Computed values

Sn2O3 [P21/c] by r2SCAN -> average Sn-site bond length (6 nearest neighbors) 2.362 angstrom